Simulation summary

LAO in No. 74 by PBE => cell volume V 222.9 Å³, number of atoms in the cell 20
Ta8Re in I4/mmm by PET-OMat-S (machine-learned potential) => unit cell volume (18 atoms) 320.5 Å³
MoWO6 in No. 85 by SevenNet-l3i5 (machine-learned potential) => unit cell volume 230.6 Å³, number of formula units Z 2
Hf3Fe2Ag in P4/mmm by r2SCAN => conventional cell volume 102.5 Å³, number of atoms in the cell 6
rock salt titanium monosulfide by MACE-MPA-0 (machine-learned potential) => unit cell volume 116.4 Å³, number of atoms in the cell 8
TiAl3Cu in Cm by PBEsol => cell volume V (10 atoms) 149.2 Å³
VNbO5 in No. 11 by r2SCAN+rVV10 => unit cell volume (14 atoms) 163.7 Å³, volume per atom 11.69 Å³
stannite-type silver zinc tin sulfide by r2SCAN => cell volume V (16 atoms) 366.7 Å³
Nb3Ca2TlO10 in No. 14 by r2SCAN => unit cell volume (Z = 2) 443.5 Å³
distrontium iridium tetroxide in No. 123 by r2SCAN => unit cell volume 115.3 Å³, number of atoms in the cell 7, volume per atom 16.47 Å³
Sb3GaAs4 in No. 156 by PET-MAD-S 1.6 (machine-learned potential) => unit cell volume 234.9 Å³, number of atoms in the cell 8
Al2TiBi3O9 in No. 123 by SevenNet-l3i5 (machine-learned potential) => conventional cell volume (15 atoms) 170.3 Å³